{"formula": "monoclinic KNaZnCdBiSb", "sg": "Cm, #8", "xc": "GGA-PBEsol", "unit-cell volume (Z = 2) [Å³]": 349.1}
{"formula": "La2RuZnC", "sg": "P4/mmm", "xc": "r2SCAN meta-GGA", "unit-cell volume (Z = 1) [Å³]": 110.9}
{"formula": "triclinic Hg₂InSe₃Br", "sg": "P1, #1", "xc": "r2SCAN+rVV10", "unit-cell volume [Å³]": 205.6, "number of atoms in the cell": 7, "volume per atom [Å³]": 29.37}
{"formula": "Ti3Nb3Pt2", "sg": "Pmm2", "xc": "HSE06 hybrid DFT", "unit-cell volume [Å³]": 131.3, "number of formula units Z": 1}
{"formula": "hexagonal LaRhSn", "sg": "P6̄2m, #189", "xc": "r2SCAN meta-GGA", "unit-cell volume [Å³]": 207.3, "number of atoms in the cell": 9}
{"formula": "tetragonal La₂Pd₂O₅", "sg": "P4₂/m, #84", "xc": "HSE06 hybrid DFT", "unit-cell volume [Å³]": 251.3, "number of formula units Z": 2}
{"formula": "hexagonal NaCu₂", "sg": "P6/mmm, #191", "xc": "SevenNet-l3i5 (machine-learned potential)", "unit-cell volume [Å³]": 47.09, "number of formula units Z": 1}
{"formula": "cubic Ta₂TcRh", "sg": "Fm3̄m, #225", "xc": "r2SCAN meta-GGA", "unit-cell volume (16 atoms) [Å³]": 255.2}
{"formula": "rhombohedral CsIF₆ (cesium hexafluoroiodate(V))", "sg": "R3̄m, #166", "xc": "r2SCAN meta-GGA", "unit-cell volume (hexagonal axes) [Å³]": 476.9, "number of formula units Z": 3}
{"formula": "orthorhombic CaLa₅Ga₆", "sg": "Cmmm, #65", "xc": "r2SCAN meta-GGA", "unit-cell volume [Å³]": 634.3, "number of atoms in the cell": 24, "volume per atom [Å³]": 26.43}
{"formula": "orthorhombic AgNi₂Au₂Sn", "sg": "Imm2, #44", "xc": "GGA-PBEsol", "unit-cell volume (12 atoms) [Å³]": 193.3}
{"formula": "PbBi2Te4", "sg": "I-4m2", "xc": "GGA-PBE", "unit-cell volume (Z = 2) [Å³]": 520.4}
{"formula": "monoclinic CrAs₂ (chromium diarsenide)", "sg": "C2/m, #12", "xc": "r2SCAN meta-GGA", "unit-cell volume (Z = 4) [Å³]": 198.5}
{"formula": "triclinic VO (vanadium(II) oxide)", "sg": "P1̄, #2", "xc": "SCAN", "unit-cell volume (Z = 4) [Å³]": 88.64, "volume per atom [Å³]": 11.08}
{"formula": "orthorhombic TaCrN₂", "sg": "Pmm2, #25", "xc": "GGA-PBE", "unit-cell volume (Z = 1) [Å³]": 38.54}
{"formula": "orthorhombic perovskite cadmium hafnate", "xc": "r2SCAN meta-GGA", "unit-cell volume [Å³]": 247.8, "number of atoms in the cell": 20}